CuNiMnS4 in Imma by r2SCAN -> stiffness coefficient c11 149 GPa, stiffness coefficient c12 53.5 GPa, stiffness coefficient c13 73.4 GPa, stiffness coefficient c22 163 GPa, stiffness coefficient c23 82.1 GPa, stiffness coefficient c33 134 GPa
LiSmSn in P63mc by r2SCAN -> stiffness coefficient c11 114 GPa, stiffness coefficient c12 24.2 GPa, stiffness coefficient c13 30.1 GPa, stiffness coefficient c33 95.7 GPa, stiffness coefficient c44 49.9 GPa
Fe2 Pd1 Ti3 in P4/mmm by r2SCAN -> stiffness coefficient c11 218 GPa, stiffness coefficient c12 90.4 GPa, stiffness coefficient c13 104 GPa, stiffness coefficient c33 234 GPa, stiffness coefficient c44 57.5 GPa, stiffness coefficient c66 56.4 GPa
Cr1 O24 P6 Sn3 in R3 by r2SCAN -> stiffness coefficient c15 0.4 GPa
Cu1 Pd1 Rh1 in P4/nmm by r2SCAN -> stiffness coefficient c11 309 GPa, stiffness coefficient c12 137 GPa, stiffness coefficient c13 173 GPa, stiffness coefficient c33 232 GPa, stiffness coefficient c44 104 GPa, stiffness coefficient c66 69.0 GPa
Cr3CN in Cmcm by r2SCAN -> stiffness coefficient c44 64.0 GPa, stiffness coefficient c55 131 GPa, stiffness coefficient c66 153 GPa
C2 Zr3 in Fddd by r2SCAN -> stiffness coefficient c44 119 GPa, stiffness coefficient c55 96.1 GPa, stiffness coefficient c66 120 GPa
Cr2 Ga1 Pt9 in P4/mmm by r2SCAN -> stiffness coefficient c11 330 GPa, stiffness coefficient c12 193 GPa, stiffness coefficient c13 192 GPa, stiffness coefficient c33 330 GPa, stiffness coefficient c44 96.1 GPa, stiffness coefficient c66 101 GPa
Co1 F6 Mn1 Ni1 in P42nm by r²SCAN+U and HSE06 -> stiffness coefficient c11 127 GPa, stiffness coefficient c12 106 GPa, stiffness coefficient c13 89.3 GPa, stiffness coefficient c33 194 GPa, stiffness coefficient c44 35.5 GPa, stiffness coefficient c66 88.3 GPa
Mg2Zr2Pd3 in R3m by r2SCAN -> stiffness coefficient c11 170 GPa, stiffness coefficient c12 84.7 GPa, stiffness coefficient c13 78.9 GPa, stiffness coefficient c33 162 GPa, stiffness coefficient c44 45.0 GPa, stiffness coefficient c14 0.4 GPa
Al1 Cu1 Se4 Zn2 in I-42m by r2SCAN -> stiffness coefficient c11 93.8 GPa, stiffness coefficient c12 54.7 GPa, stiffness coefficient c13 56.4 GPa, stiffness coefficient c33 94.6 GPa, stiffness coefficient c44 42.4 GPa, stiffness coefficient c66 41.9 GPa
Se6 Sn3 Te1 in P21/m by r²SCAN+rVV10 -> stiffness coefficient c11 40.2 GPa, stiffness coefficient c12 22.2 GPa, stiffness coefficient c13 18.4 GPa, stiffness coefficient c22 73.5 GPa, stiffness coefficient c23 16.9 GPa, stiffness coefficient c33 36.2 GPa
Ti2Pd2Cu2GaAl in P-4m2 by r2SCAN -> stiffness coefficient c11 255 GPa, stiffness coefficient c12 74.7 GPa, stiffness coefficient c13 154 GPa, stiffness coefficient c33 174 GPa, stiffness coefficient c44 90.5 GPa, stiffness coefficient c66 11.5 GPa
Ni2 Sn1 in P63/mmc by r2SCAN -> stiffness coefficient c11 255 GPa, stiffness coefficient c12 187 GPa, stiffness coefficient c13 77.5 GPa, stiffness coefficient c33 302 GPa, stiffness coefficient c44 30.0 GPa
Mn1 Ti2 Zr1 in Immm by r2SCAN -> stiffness coefficient c44 66.2 GPa, stiffness coefficient c55 61.1 GPa, stiffness coefficient c66 42.8 GPa
Al1 F5 In2 in C2/c by r²SCAN+rVV10 -> stiffness coefficient c11 27.8 GPa, stiffness coefficient c12 18.5 GPa, stiffness coefficient c13 16.3 GPa, stiffness coefficient c22 43.1 GPa, stiffness coefficient c23 9.3 GPa, stiffness coefficient c33 95.7 GPa
Ga1 Pd2 Sb1 Ti2 in I-42d by r2SCAN -> stiffness coefficient c11 182 GPa, stiffness coefficient c12 111 GPa, stiffness coefficient c13 110 GPa, stiffness coefficient c33 180 GPa, stiffness coefficient c44 66.5 GPa, stiffness coefficient c66 66.4 GPa
Cu5 La1 Pd7 in Imm2 by r2SCAN -> stiffness coefficient c44 49.2 GPa, stiffness coefficient c55 44.4 GPa, stiffness coefficient c66 44.8 GPa
Ca1 O12 V4 Zn3 in P-1 by r²SCAN+U -> stiffness coefficient c24 4.7 GPa, stiffness coefficient c25 -11.4 GPa, stiffness coefficient c26 22.2 GPa, stiffness coefficient c34 0.2 GPa, stiffness coefficient c35 6.7 GPa, stiffness coefficient c36 -19.7 GPa
Ir1 Si3 Sr1 in I4mm by r2SCAN -> stiffness coefficient c11 169 GPa, stiffness coefficient c12 74.3 GPa, stiffness coefficient c13 81.2 GPa, stiffness coefficient c33 208 GPa, stiffness coefficient c44 63.3 GPa, stiffness coefficient c66 58.4 GPa
zirconium disilicide in Cmmm by r2SCAN -> stiffness coefficient c44 98.9 GPa, stiffness coefficient c55 133 GPa, stiffness coefficient c66 99.4 GPa
Co4 Ga1 Si3 Sr2 in P4mm by r2SCAN -> stiffness coefficient c11 192 GPa, stiffness coefficient c12 59.4 GPa, stiffness coefficient c13 49.0 GPa, stiffness coefficient c33 79.2 GPa, stiffness coefficient c44 72.5 GPa, stiffness coefficient c66 79.9 GPa
Cu4GaP10 in R3m by r2SCAN -> stiffness coefficient c11 151 GPa, stiffness coefficient c12 57.7 GPa, stiffness coefficient c13 45.9 GPa, stiffness coefficient c33 187 GPa, stiffness coefficient c44 35.8 GPa, stiffness coefficient c14 8.2 GPa
Ba2 La1 O4 Sr1 in P2/m by r2SCAN -> stiffness coefficient c46 4.7 GPa